DFT results

At the r2SCAN with HSE06 band edges level, an AlTa electrode on a-ZrO2 (remark: a learned potential made the glass; doubtful) shows a hole Schottky barrier of 4.23 eV. At the r2SCAN+rVV10 with HSE06 band edges level, single-layer bismuth oxyiodide/tantalum nitride (110) (remark: the sheet didn't stay whole; this method failed a lab check: a barrier's change between two contacts, against spectra) shows a hole Schottky barrier of 2.703 eV.